Simulation summary

Calculations on hexagonal Li2O2 in P63/mmc with HSE06, of the electrons alone, at long wavelengths yield a birefringence of 0.235 and a refraction index of 1.634.

With r2SCAN, of the electrons alone, at long wavelengths, we obtain for ZrSnO4 in P2/c a birefringence of 0.070 and a refraction index of 2.094.

With HSEsol, of the electrons alone, at long wavelengths, we obtain for chalcopyrite Ga0.5Al0.5As a birefringence of 0.002 and a refraction index of 3.064.

With r2SCANh, of the electrons alone, at long wavelengths, we obtain for Ba2Nb2O7 in Cmcm a birefringence of 0.140 and a refraction index of 2.106.

With r2SCAN+U, of the electrons alone, at long wavelengths, we obtain for W5TeO18 in P-3 a birefringence of 0.015 and a refraction index of 2.530.